Calculated properties

* corundum (aluminum(III) oxide), (O(i) + Si(Al)) complex: HSE06 Eb for Si(Al)^{•} + O(i)^{•} → (Si(Al)-O(i))^{••} (positive means attraction) -0.18 eV, Eb for Si(Al)^{•} + O(i)^{×} → (Si(Al)-O(i))^{•} (positive means attraction) 0.30 eV, Eb for Si(Al)^{•} + O(i)′′ → (Si(Al)-O(i))′ (positive means attraction) 0.97 eV, Eb for Si(Al)′ + O(i)′′ → (Si(Al)-O(i))′′′ (positive means attraction) 0.37 eV
* HoRhGe2 [Immm]: r2SCAN unscreened plasma frequency 3.3 eV, rms Fermi velocity 0.57 ×10⁶ m/s, logarithmic average phonon frequency ω_log 12 meV, Allen–Dynes root-mean-square phonon frequency ω2 15 meV, electron-phonon coupling constant λ times mean square phonon energy 80 meV², phonon energy at which the cumulative electron-phonon coupling λ(ω) reaches half its total 12 meV
* Mg3WO6 [P2_1/c]: r2SCAN shifted to the HSE06 gap refractive index n for 589 nm light polarised at 3° to the c axis 2.07, real part of the refractive index for E ∥ b at 589 nm 2.11, refractive index (589 nm, nearly ⊥ bc plane) 2.15
* Zr4Ti2Zn3C3 [C2/c]: r2SCAN electric field gradient (EFG) Vzz at titanium nuclei -0.66 ×10²¹ V/m², electric field gradient asymmetry η at the titanium nucleus 0.97, magnitude of e²qQ/h at the Ti site 3.94 MHz, highest nuclear quadrupole resonance frequency of titanium 0.759 MHz
* Co2FePdSe6 [R3]: r2SCAN electron occupation of the 4p subshell per selenium atom 4.4, occupied Se 4p band center relative to the Fermi level -3.80 eV
* K3MnRe2O9 [P-3m1]: HSE06 calculated band gap Eg 0.00 eV
* RbCu2TaSe4 [Ama2]: r2SCAN a-axis lattice thermal conductivity at 300 K (r2SCAN, phonon BTE) 0.40 W/(m K), lattice thermal conductivity along the b axis at 300 K (BTE, r2SCAN) 0.22 W/(m K), κL along c at 300 K (r2SCAN-BTE) 0.77 W/(m K), phonon mean free path at 50% cumulative lattice thermal conductivity at 300 K (BTE, r2SCAN) 10.0 nm, κL (avg., isotopically pure, 300 K, r2SCAN-BTE) 0.47 W/(m K), four-phonon scattering fraction for heat-carrying modes at 300 K from the Boltzmann transport equation with r2SCAN 24.1 %
* plumbous oxide [P2_12_12_1]: r2SCAN energy above the ground-state hull 75 meV per atom, cohesive energy Ec 4.00 eV/atom, mass per unit volume 9.36 g/cm3, energy of formation including the spin-orbit interaction -1.057 eV/atom [experiment: PbO (litharge, P4/nmm): formation enthalpy -217.3 kJ/mol (298 K); PbO (phase not stated): density 9.53 g/cm³; PbO (red, P4/nmm): cohesive energy 3.4214 eV per atom (0 K)]
* KLi2MnBr6 [P-1]: r2SCAN+U+rVV10 magnitude of e²qQ/h at the Li site 0.064 MHz, highest nuclear quadrupole resonance frequency of lithium 0.032 MHz, electric field gradient (EFG) Vzz at manganese nuclei -2.66 ×10²¹ V/m², electric field gradient asymmetry η at the manganese nucleus 0.10, magnitude of e²qQ/h at the Mn site 21.2 MHz, highest nuclear quadrupole resonance frequency of manganese 6.36 MHz
* La7AsBr12 [R-3]: r2SCAN+rVV10 atomic volume 34.6 A^3/atom
* Sr3Pd2Cu3 [Cmcm]: r2SCAN R(450 nm) 43 %, R(550 nm) 45 %, R(633 nm) 49 %, R(650 nm) 49 %
* Mn6N [P-31m], +0.8% biaxial strain in the (0001) plane: HSE06 lowest ω_opt(Γ) (< 0 if imaginary) 66.12 cm^-1
* ordered Zr0.5Ti0.5Co [Fm-3m]: N12 C12 125.9 GPa, C44 30.46 GPa, largest local magnetic moment (spin contribution) 0.647 μ_B, Poisson's ratio from the Hill-averaged bulk and shear moduli 0.400, longitudinal sound speed in the polycrystalline material 5.049 km/s, speed of sound (shear waves, polycrystal) 2.063 km/s
* chalcopyrite CGSe, Ga(Se), in the growth that favours it most: r2SCAN with HSE06 band edges defect formation energy ΔHD,q (q = -1, EF = EV) 3.33 eV, defect formation energy ΔHD,q (q = -2, EF = EV) 5.15 eV
* MgScNS [P4/mmm]: r2SCAN electron band mass 0.38 m_0
* Mg6ZnVO8 [P4/mmm]: r2SCAN+U electron band mass 0.38 m_0
* VMnB3 [Cmcm], (111) surface plane: r2SCAN vacuum work function 4.71 eV
* BaMoSe3 [Pm-3m]: r2SCAN ΔEf -1.02 eV/atom
* a-Se-Te-Ge (21 at.% Te and 5 at.% Ge, balance Se): r2SCAN (remark: a learned potential made the glass) ε(0) 14.6
* BaSrCoO4 [P2_1/m]: r2SCAN+U shifted to the HSE06 gap RI at 589 nm (vibration direction 4° from b) 2.00, index of refraction at 589 nm along a principal axis tilted 21° from a 2.05, refractive index n for 589 nm light polarised at 40° to the c axis 2.07
* ordered ZnSn0.5Si0.5As2 [I-42m], (001) surface plane, half a plane of Zn termination above 2 As, from the bulk band edges: r2SCAN surface EA 4.12 eV
* LaCo2SiC [Cmcm]: r2SCAN elastic modulus c44 57.2 GPa, elastic modulus c55 104 GPa, elastic modulus c66 81.2 GPa
* MgLaCu2Sb2 [P-3m1]: HSE06 calculated band gap Eg 0.00 eV
* HfW2Mn9 [R-3m]: r2SCAN d ln M/d ln V 2.25, modulus of hydrostatic compression 107 GPa
* silver chromium thiophosphate [P2/c]: r2SCAN+rVV10 calculated 1L band gap 1.69 eV, calculated Eg,dir (monolayer) 1.70 eV
* monolayer WSSe (S side down) on Co(0001): r2SCAN+rVV10 rigid work of separation 1.120 J/m^2, equilibrium interlayer distance deq 2.265 Å, WF of the contact 5.136 eV, vacuum level shift on adding the 2D layer -1.228 eV
* In2CrTiF8 [P-1], (010) surface, ending in half a plane of In over 2 F, from the bulk band edges: HSE06 surface EA 2.36 eV
* CaMgIrGe2 [I-4m2]: r2SCAN perceptual lightness L* 72, CIE 1976 a* coordinate -2, CIELAB b* (+ yellow, − blue) 2, chroma (C*ab) 3
* Ba2Zn3Ga5 [P-4m2]: r2SCAN electric field gradient (EFG) Vzz at barium nuclei 3.40 ×10²¹ V/m², electric field gradient asymmetry η at the barium nucleus 0.35, magnitude of e²qQ/h at the Ba site 19.4 MHz, highest nuclear quadrupole resonance frequency of barium 9.89 MHz
* SrHSI [P6_3mc], on the lattice of SrHSBr: r2SCAN lowest ω_opt(Γ) (< 0 if imaginary) 39.62 cm^-1
* FeCoNi2 [P4/mmm]: r2SCAN mass per unit volume 8.87 g/cm3, energy relative to competing phases 23 meV per atom, cohesive energy Ec 4.78 eV/atom, density of states at the Fermi energy 0.59 per eV per atom
* Ba4LaTa10O30 [Imm2]: r2SCAN shortest Ta–O bond length 1.94 Å, shortest La–O bond length 2.47 Å, shortest Ba–O bond length 2.77 Å